First-principles data

r²SCAN gives InNb₃O₉ [P2₁] a modulus of hydrostatic compression of 92.2 GPa.